Computed values

r2SCANh gives wurtzite-derived Mg2SbN3 (under uniaxial strain of -2.4% in the [001] direction, other dimensions fixed) a calculated direct band gap of 2.692 eV.